Computed values

With PBEsol+DMFT, we obtain for Co4Zn (space group I4/m) (at 4 GPa) an electronic specific heat coefficient C_el/T of 61.10 mJ/(mol K²).